DFT results

* Ag₂InAlTe₄ (I4̄): the study of doping limits (r2SCAN, against HSE06's band edges) CBM energy minus n-type Fermi-level pinning energy 0.39 eV, p-type doping limit relative to the valence band maximum -0.09 eV